We ran r²SCAN on BaAl2Se4 in I4/m and found that its unit cell volume (14 atoms) is 403.3 Å³. When BaNiP2 in Cmcm is calculated with r²SCAN, the unit cell volume (16 atoms) is 354.2 Å³.